Q: What does HSE06+SOC give for the Al$_{0.75}$In$_{0.25}$As/AlSb$_{0.0625}$As$_{0.9375}$ interface, pseudomorphic on InP(001)?
A: The barrier height for electrons going from Al0.75In0.25As to AlSb0.0625As0.9375 is -0.170 eV, the barrier height for holes going from Al0.75In0.25As to AlSb0.0625As0.9375 is -0.024 eV, the calculated bandgap of Al0.75In0.25As is 1.753 eV and the calculated bandgap of AlSb0.0625As0.9375 is 1.559 eV.

Task: estimate the DFT-r2SCAN result for triclinic Rb$_{3}$CaF$_{6}$ (#2).
Answer: calcium electric field gradient (V$_{zz}$) 4.77 ×10²¹ V/m², EFG asymmetry (Ca) 0.59, Ca quadrupolar coupling magnitude 4.71 MHz and highest nuclear quadrupole resonance frequency of calcium 0.972 MHz

Q: What does DFT-HSE06 give for hexagonal Zr$_{2}$N$_{2}$Po (#194)?
A: The V/N is 17.2 Å^3/atom.

Q: What does r²SCAN+SOC give for holes in the valence band of trigonal GaSiTe$_{3}$ (#162) (remark: The undoped crystal's own electrons and holes change the coefficient by 10 μV/K or more up to 10¹⁸ per cm³ at 300 K, up to 10¹⁹ at 600 K and up to 10²⁰ at 900 K, and the second set's often at heavier doping and lower temperature too. Those values, of which some even have their sign reversed, hang on the gap, and on giving electrons and holes the same relaxation time. r2SCAN usually makes a gap too narrow. HSE06 gives these bands a gap of 0.42 eV)?
A: The thermopower S with 1e+18 carriers/cm³ at 900 K is -81 μV K⁻¹, the thermopower S with 1e+19 carriers/cm³ at 900 K is -54 μV K⁻¹, the thermopower S with 1e+20 carriers/cm³ at 900 K is 148 μV K⁻¹ and the thermopower S with 1e+21 carriers/cm³ at 900 K is 142 μV K⁻¹.

Task: estimate the DFT-r2SCAN result for MgRuO4 (Pnc2).
Answer: DOS-weighted average phonon frequency ω$_{av}$ 382 1/cm, Debye temperature from the first moment of the phonon density of states 733 K, largest phonon DOS gap 32 1/cm, zero-point vibrational energy (ZPVE) 71.1 meV per atom and specific heat at constant volume at 298 K 0.589 J/(g K)

Task: estimate the r²SCAN+rVV10 result for defect chalcopyrite magnesium gallium selenide (T/K = 300).
Answer: median mean free path of heat-carrying phonons 79 nm, median v$_{g}$ of heat-carrying phonons 2.1 km s⁻¹ and median phonon scattering time for heat-carrying modes 35 ps

Task: estimate the r²SCAN+U result for orthorhombic Co$_{6}$OF$_{11}$ (#38).
Answer: distance between the nearest cobalt and oxygen atoms 1.73 Å and distance between the nearest cobalt and fluorine atoms 1.99 Å

Task: estimate the r²SCAN+rVV10 result for a hexagonal MnTe(0001)/cubic ZnSe(111)B stack, fit 2.
Answer: W$_{sep}$ 0.311 J/m2, smallest cross-interface atomic separation 2.64 Å and dipole-induced potential shift at the interface -0.954 eV

Q: What does DFT-r2SCAN give for a neutral Ti vacancy (13-fold site) in Ti6IrGe2 (P-62m) (27-atom cell)?
A: The mean radial shift ⟨Δr⟩ of the defect's first neighbours (negative if inward) is -0.006 Å and the displacement d$_{max}$ of the most displaced host atom is 0.100 Å.

Q: What does DFT-r2SCAN give for monoclinic RbAcSiO$_{4}$ (#11)?
A: The rubidium electric field gradient (V$_{zz}$) is 4.34 ×10²¹ V/m², the EFG asymmetry (Rb) is 0.29, the Rb quadrupolar coupling magnitude is 14.0 MHz, the highest nuclear quadrupole resonance frequency of rubidium is 7.11 MHz, the actinium electric field gradient (V$_{zz}$) is -26.7 ×10²¹ V/m² and the EFG asymmetry (Ac) is 0.41.

Task: estimate the DFT-r2SCAN result for hexagonal BaRh$_{2}$Ga$_{9}$ (#191).
Answer: ε″ (interband, 0.5 eV) 13, ε″ (interband, 0.75 eV) 17, ε″ (interband, 1 eV) 22, ε″ (interband, 1.25 eV) 32, ε″ (interband, 1.5 eV) 42 and ε″ (interband, 2 eV) 37

Task: estimate the DFT-r2SCAN result for cubic perovskite ScRh$_{3}$B.
Answer: electron-phonon coupling strength 0.32, relative contribution of the three lowest phonon branches to λ 40 %, T$_{c}$ 0.00 K, superconducting Tc from anisotropic theory 0.00 K, phonon-enhanced Sommerfeld coefficient 11 mJ/(K² mol of formula units) and sum of the spin-up and spin-down DOS at the Fermi energy 0.68 per eV per atom